{"formula": "perovskite GdTiO3", "xc": "r²SCAN+U", "maximum local moment m_max [μ_B]": 6.83, "volume magnetization μ_0M [T]": 1.18, "energy by which FM order is favored over the best competing order [meV per magnetic atom]": -25, "experiment": "saturation moment per atom = 1.16 μB (at high field, magnetization)"}
{"formula": "Ca3Ta2O8", "sg": "C2/c", "xc": "r2SCAN", "K_0 [GPa]": 110}
{"formula": "vertical GaS/MgAl2S4 heterostructure of monolayers", "xc": "r²SCAN+rVV10", "E_b [meV/Å²]": 12.40, "interlayer distance [angstrom]": 3.529, "interface dipole barrier [eV]": 0.03}
{"formula": "LaInO3", "sg": "P6_3/mmc", "xc": "r2SCAN", "size of the In NMR quadrupolar coupling C_Q [MHz]": 313, "frequency of the uppermost In NQR line [MHz]": 52.1}
{"formula": "Bi on ZnO(10-10)", "xc": "r2SCAN", "interfacial energy γ [J/m²]": 0.96}
{"formula": "SrAl2S4", "sg": "Fddd", "case": "Cl on S's site, site 32h at 0.0 0.25 0.67", "xc": "r²SCAN with HSE06 band edges", "unpaired-electron count n_unp at a net charge of +1": 0.00, "unpaired-electron count n_unp at a net charge of -1": 0.00, "unpaired-electron count n_unp at a net charge of -2": 1}
{"formula": "Bi10O12(SeO4)3", "sg": "C2", "xc": "r2SCAN", "highest polar LO phonon frequency [cm^-1]": 904}
{"formula": "LaGeN2F", "sg": "Cmcm", "case": "-0.8% uniaxial strain along [100]", "xc": "HSE06", "a-axis length [angstrom]": 3.680, "lattice parameter b [angstrom]": 11.01, "c-axis length [angstrom]": 7.760, "density [g/cm³]": 5.462, "mean NN distance [angstrom]": 2.035, "smallest first-neighbour distance of fluorine [angstrom]": 2.571}
{"formula": "BaWO4", "sg": "P21/c", "case": "(100) surface, ending in O over O, O, O and Ba2W2, from the bulk band edges", "xc": "HSE06", "surface ionization potential (IP) [eV]": 7.94}
{"formula": "K2UO4", "sg": "I4/mmm", "xc": "HSE06", "formation energy [eV per atom]": -2.79, "experiment": "formation enthalpy = -2.8447 eV/atom (298 K)"}
{"formula": "Y2SiO4(CO3)", "sg": "P-1", "xc": "r2SCAN", "ΔE(VB1–VB2) [eV]": 0.18}
{"formula": "vertical Mo0.75W0.25Se2/MoSe2 heterostructure of monolayers", "xc": "HSE06 with r²SCAN's spin-orbit shift", "theoretical E_g(bottom layer) [eV]": 1.79, "theoretical E_g(top layer) [eV]": 1.78}
{"formula": "Pa2I8Cl", "sg": "C2/m", "xc": "r²SCAN+rVV10", "300 K effective density of valence-band states N_V [cm⁻³]": 7.1e+20, "valence-band separation E_v1 − E_v2 within the VBM spin channel [eV]": 0.90, "energy separation between the spin-up and spin-down valence-band maxima [eV]": 0.99}
{"formula": "LaZn", "sg": "Pnma", "xc": "r2SCAN", "spectral extent of optical hyperbolicity [eV]": 0.00, "interband ε_2 averaged over 800–2500 nm": 35}
{"formula": "Ag6Se2S", "sg": "C2/c", "xc": "r2SCAN", "minimum Ag–S interatomic distance [angstrom]": 2.40, "minimum Ag–Se interatomic distance [angstrom]": 2.53}
{"formula": "tetragonal YNbO4", "case": "zirconium atom occupying an yttrium lattice site", "xc": "r²SCAN with HSE06 band edges", "remark": "further charges may be stable", "spectral width of the emission at T = 300 K (h⁺ capture, initial q = 0) [eV]": 0.65}